Sc2SSe2 in R-3m; DFT-LDA; cell volume (hexagonal axes, 15 atoms) 320.1 Å³